Computed values

According to TM, Pd2ScCaAs2 in P-3m1, #164 has a volume of the conventional unit cell (Z = 1) of 112.0 Å³. According to SevenNet-0 (machine-learned potential), TiZnTeO6 in P312, #149 has a unit cell volume of 104.4 Å³ and a number of formula units Z of 1. At the DFT-r2SCAN level, Ga3Zn3PdAg2Sr3 in Cm, #8 shows a unit-cell volume of 563.4 Å³ and a number of formula units Z of 2. At the DFT-PBE level, body-centered cubic W shows a unit-cell volume of 32.20 Å³ and a number of atoms in the cell of 2. At the rev-vdW-DF2 level, ZnSe in P42/mnm shows a cell volume (8 atoms) of 197.8 Å³ and a volume per atom of 24.72 Å³. At the DFT (LDA) level, Na3PS4 in P-421c, #114 shows a unit cell volume (16 atoms) of 314.8 Å³. At the r²SCAN+rVV10 level, Na3HF2 in P-3m1, #164 shows a conventional cell volume (6 atoms) of 73.38 Å³. According to DFT-PBEsol, ZnCd3S4 in P-43m, #215 has a volume of the conventional unit cell of 186.3 Å³ and a number of formula units Z of 1. According to PET-OMat-S (machine-learned potential), In7P4As3 in R3m, #160 has a unit cell volume (hexagonal axes, Z = 3) of 1167 Å³. At the DFT-r2SCAN level, TiAg in P4/mmm shows a unit cell volume of 33.54 Å³ and a number of atoms in the cell of 2. According to r²SCAN+rVV10, TaYBa2O6 in Fm-3m, #225 has a cell volume of 599.6 Å³ and a number of formula units Z of 4. At the DFT-r2SCAN level, Be2CaN2 in I4/mcm, #140 shows a volume of the unit cell of 209.6 Å³ and a number of formula units Z of 4. According to r²SCAN+rVV10, InCa2AgSe4 in Cmmm, #65 has a unit cell volume (16 atoms) of 387.4 Å³. At the r²SCAN+U level, MnHfO3 in R-3 shows a volume of the conventional unit cell (hexagonal axes) of 366.3 Å³ and a number of formula units Z of 6. According to PET-OMAD-S (machine-learned potential), CuAg in P4/nmm, #129 has a unit cell volume of 56.06 Å³ and a number of atoms in the cell of 4. According to MACE-MPA-0 (machine-learned potential), HfZrSe4 in Pc has a volume of the unit cell (12 atoms) of 278.8 Å³.